Task: estimate the DFT-r2SCAN result for Ta₃Al₂C [No. 213].
Answer: Tc with μ* = 0.10 0.11 K and Tc with μ* = 0.16 0.00 K